formula; space group; functional; result
trigonal Ir2 O6 Y1; P-31m; r²SCAN; "hole mass (in the ab plane) 4.2 m_e; hole mass (along c) 8.5 m_e"
CaY2Te4; Cmcm; r2SCAN+rVV10; "hole mass (along c) 0.26 m_e; hole mass (along b) 0.79 m_e; hole mass (along a) 1.8 m_e"
rhombohedral Fe2 O8 Ra3; R-3m; r2SCAN+U; "hole mass (in the ab plane) 7.7 m_e; hole mass (along c) 0.67 m_e"
triclinic Cr1 Mg1 O7 P2; P-1; r2SCAN+U; hole mass (along c) 5.3 m_e
orthorhombic Bi1 Gd3 I4 O4; Amm2; r2SCAN+rVV10; "hole mass (along b) 0.39 m_e; hole mass (along a) 1.0 m_e"
orthorhombic Al1 As2 Cs1 Rb2; Ibam; r2SCAN+rVV10; "hole mass (along a) 0.52 m_e; hole mass (along c) 0.78 m_e; hole mass (along b) 4.8 m_e"
Co5Mn3O16; Cm; r2SCAN+U; "hole mass (along b) 4.6 m_e; hole mass (at 14° from [101]) 34 m_e"
tetragonal ordered CsI0.2Br0.8; I4/mmm; r2SCAN+rVV10; hole mass (in the ab plane) 1.1 m_e
orthorhombic Cd1 F8 Pb2 Sr1; Pmmm; r²SCAN; "hole mass (along b) 1.8 m_e; hole mass (along c) 3.8 m_e; hole mass (along a) 5.2 m_e"
monoclinic Bi3 O6 Sc1; P21/c; r²SCAN; "hole mass (along b) 1.1 m_e; hole mass (at 12° from a) 1.1 m_e; hole mass (at 12° from the normal to the ab plane) 2.1 m_e"
cristobalite-like GeSe2; I-42d; r2SCAN+rVV10; "hole mass (in the ab plane) 0.94 m_e; hole mass (along c) 0.48 m_e"
MgV4O8; C2; r2SCAN+U; "hole mass (at 18° from the normal to the ab plane) 20 m_e; hole mass (along b) 25 m_e; hole mass (at 18° from a) 46 m_e"
tetragonal K1 P1 Pd1 S4; P42/mnm; r2SCAN+rVV10; "hole mass (in the ab plane) 2.7 m_e; hole mass (along c) 18 m_e"
monoclinic Cl1 O2 Sb1 Zn1; P21/m; r2SCAN+rVV10; "hole mass (at 15° from c) 0.73 m_e; hole mass (along b) 0.97 m_e; hole mass (at 15° from the normal to the bc plane) 4.7 m_e"
triclinic C4H18Cl2CuN10O2; P-1; r2SCAN+rVV10; hole mass (along b) 13 m_e
tetragonal F4 Rb1 Rh1; I4/mcm; r²SCAN; "hole mass (in the ab plane) 3.2 m_e; hole mass (along c) 40 m_e"
monoclinic Li3 O4 Ta1; C2/m; r²SCAN; "hole mass (along b) 0.77 m_e; hole mass (at 22° from [101]) 1.7 m_e; hole mass (at 13° from [10−1]) 15 m_e"
rhombohedral Cl8 In3 Mn1 Na3; R-3m; r2SCAN+U+rVV10; "hole mass (in the ab plane) 5.4 m_e; hole mass (along c) 0.63 m_e"
orthorhombic At1 Eu1 H1 O1; Pnma; r²SCAN; hole mass (along b) 35 m_e
AlS; P63/mmc; r2SCAN+rVV10; "hole mass (in the ab plane) 5.1 m_e; hole mass (along c) 0.28 m_e"
monoclinic Ba1 O2; C2/c; r²SCAN; "hole mass (along b) 1.6 m_e; hole mass (at 36° from the normal to the bc plane) 2.0 m_e; hole mass (at 36° from c) 25 m_e"
monoclinic Cu2 Hf1 Se1 Te2; C2/m; r²SCAN; "hole mass (along b) 0.11 m_e; hole mass (at 8° from c) 0.59 m_e; hole mass (at 8° from the normal to the bc plane) 2.1 m_e"
monoclinic Br3 Cl1 Cs6 H2; C2/m; r2SCAN+rVV10; "hole mass (at 7° from a) 11 m_e; hole mass (along b) 15 m_e; hole mass (at 7° from the normal to the ab plane) 44 m_e"
K3HBr2; P-3m1; r2SCAN+rVV10; hole mass (in the ab plane) 4.6 m_e